Calculated properties

According to r2SCAN+U, Li4Ni5O12 (C2/c) has a volume of 9.0 Å³ per atom.

According to DFT (r2SCAN), Mg3Ag4 (I4/mmm) has an absorption of a small sphere in water (400 to 700 nm) of 19 μm²/μm³ and an absorption of a small sphere in water (700 to 1350 nm) of 1.5 μm²/μm³.

According to r2SCAN-L, Ti3Nb2Mo2 (C2/m) has a theoretical band gap of 0.00 eV.

At the DFT (r2SCAN) level, SrPd2InSi (P4/nmm) shows a quadrupole coupling size (In) of 112 MHz, a highest NQR line (In) of 18.7 MHz, a field gradient Vzz (Si) of -1.32 ×10²¹ V/m² and a field gradient's asymmetry (Si) of 0.00.

At the DFT (r2SCAN) level, BaCaSn (Pnma) shows a quadrupole coupling size (Ca) of 0.364 MHz, a highest NQR line (Ca) of 0.073 MHz, a field gradient Vzz (Sn) of 2.80 ×10²¹ V/m² and a field gradient's asymmetry (Sn) of 0.33.

At the DFT (r2SCAN) level, LaRhAg2 (I4/mmm) shows an electrons per atom (filled shells, Ag 4d) of 9.8 and a band centre from the Fermi level (filled shells, Ag 4d) of -4.81 eV.

At the DFT (r2SCAN) level, HfZrS6 (Pm) shows a powder d of 3.53 pm/V, a largest d with pump and harmonic polarised alike of 8.61 pm/V and a Miller ratio of 0.017 pm/V.

According to r2SCAN+rVV10, Au(SO3)Br (P-1) has a hole self-trapping energy of 0.05 eV and a depth of the self-trapped hole's level of 0.44 eV.